{"formula": "Mo5Ge3", "sg": "I4/mcm", "xc": "r²SCAN", "rms displacement at 298 K (Mo, c) [Å]": 0.064, "rms displacement at 298 K (Mo, perpendicular to c) [Å]": 0.061, "rms displacement at 298 K (Ge, c) [Å]": 0.071, "rms displacement at 298 K (Ge, perpendicular to c) [Å]": 0.061}